## Na2LaBiTe3S [Pm]
PBEsol results
remark: doubtful
hole eff. mass (directional harmonic avg.): 0.762 m_0

## KTaO3 [Pm-3m], +1% biaxial strain in the (110) plane
PBEsol results
remark: doubtful
hole eff. mass (directional harmonic avg.): 1.466 m_0

## orthorhombic yttrium indium nitride (Y3In2N5) [Immm]
PBEsol results
remark: doubtful
hole eff. mass (directional harmonic avg.): 0.473 m_0

## orthorhombic ordered Al0.5In0.5Se [Pmmn], 2 + 2 superlattice
MS-B86bl results
remark: doubtful: the gap is so narrow that the bands may be inverted
hole eff. mass (directional harmonic avg.): 0.155 m_0

## tetragonal Lu2VAsO8 [I-4m2]
LDA+U results
remark: doubtful
hole eff. mass (directional harmonic avg.): 6.515 m_0

## triclinic Zn6S2Te3Se [P1]
PBEsol results
hole eff. mass (directional harmonic avg.): 0.254 m_0

## orthorhombic osmium tetraphosphide (OsP4) [C222_1]
r2SCAN results
hole eff. mass (directional harmonic avg.): 0.368 m_0

## tetragonal BeZnGe2As4 [I-4]
PBEsol+D3 results
hole eff. mass (directional harmonic avg.): 0.118 m_0

## trigonal BAl3P3As [P3m1]
PBEsol+D3 results
hole eff. mass (directional harmonic avg.): 0.339 m_0

## trigonal CsLaS2O8 [P-3m1]
PBEsol results
remark: doubtful
hole eff. mass (directional harmonic avg.): 2.630 m_0

## monoclinic Cu2MgSiSSe3 [Cm]
r2SCAN results
hole eff. mass (directional harmonic avg.): 0.517 m_0
median photon energy of the optical transitions: 5.609 eV

## triclinic selenium monosulfide (SeS) [P1], +3% biaxial strain in the (001) plane
LDA results
remark: doubtful
hole eff. mass (directional harmonic avg.): 0.968 m_0

## tetragonal ordered ZnSi0.5Ge0.5P2 [I-4]
PBEsol+D3+SOC results
hole eff. mass (directional harmonic avg.): 0.259 m_0

## Zr3Si2GeN8 [Cm], at 10 GPa
LAK results
hole eff. mass (directional harmonic avg.): 0.833 m_0

## γ-tungsten trioxide, +3% shear strain between [010] and [001]
r2SCAN results
hole eff. mass (directional harmonic avg.): 1.727 m_0
E(ε) − E(0): 2.323 meV atom⁻¹
tangential stress: 1.047 GPa

## NaCl2F [P4/mmm]
LDA results
hole eff. mass (directional harmonic avg.): 1.417 m_0